Crystal & Space group & Case & Functional & Remark & Result \\
\hline
Na2CuGaF7 & C2/c & neutral V_Ga, site 4e at 0 0.75 0.25, Ga-rich & r²SCAN & ends as Na on Ga's site beside a vacancy of Na & unrelaxed formation energy E_f 13.06 eV \\
andalusite (Al2SiO5) & - & neutral V_O, site 4g at 0.1 0.6 0, O-rich & r²SCAN & - & unrelaxed formation energy E_f 6.89 eV; change in total magnetic moment 0.0 Bohr magnetons \\
TaRhGe & Pnma & neutral Ge vacancy, Ge-rich & r²SCAN & - & unrelaxed formation energy E_f 3.95 eV; change in total magnetic moment 0.0 Bohr magnetons \\
Ca3SiO & Pnma & neutral Si vacancy, Si-rich & r²SCAN & - & unrelaxed formation energy E_f 3.55 eV \\
Hf3Co2Si3 & Cmcm & neutral Si vacancy, site 8f at 0 0.11 0.04, Si-rich & r²SCAN & - & unrelaxed formation energy E_f 3.73 eV; change in total magnetic moment 1.2 Bohr magnetons \\
ordered In0.75Al0.25Sb & P-43m & neutral V_Sb, Sb-rich & r2SCAN+rVV10 & - & unrelaxed formation energy E_f 3.64 eV \\
BaMn2Ge2 & I4/mmm & neutral V_Mn, Mn-rich & r²SCAN & - & unrelaxed formation energy E_f 1.71 eV; change in total magnetic moment 4.6 Bohr magnetons \\
La2Cu(SeO3)4 & P21/c & neutral O vacancy, site 4e at 0.06 0.11 0.83, O-rich & r²SCAN & - & unrelaxed formation energy E_f 2.71 eV; change in total magnetic moment 0.0 Bohr magnetons \\
Zn2SeS & P-4m2 & neutral S vacancy, S-rich & r²SCAN & - & unrelaxed formation energy E_f 4.58 eV; change in total magnetic moment 0.0 Bohr magnetons \\
Ca3NbN3 & Cmcm & neutral V_N, site 8g at 0.2 0.62 0.25, N-rich & r²SCAN & - & unrelaxed formation energy E_f 4.14 eV; change in total magnetic moment 1 Bohr magnetons \\
güggenite (Cu2MgO3) & - & neutral V_O, site 4e at 0.25 0.1 0.89, O-rich & r²SCAN & - & unrelaxed formation energy E_f 3.66 eV; change in total magnetic moment 0.0 Bohr magnetons \\
CaLaPt & F-43m & neutral V_Pt, Pt-rich & r²SCAN & - & unrelaxed formation energy E_f 3.51 eV; change in total magnetic moment 0.0 Bohr magnetons \\
LaPt2Si2 & P4/nmm & neutral Si vacancy, site 2b at 0.75 0.25 0.5, Si-rich & r²SCAN & - & unrelaxed formation energy E_f 1.80 eV; change in total magnetic moment 0.0 Bohr magnetons \\
CaRu2As2 & I4/mmm & neutral V_Ca, Ca-rich & r²SCAN & - & unrelaxed formation energy E_f 3.14 eV; change in total magnetic moment 0.0 Bohr magnetons \\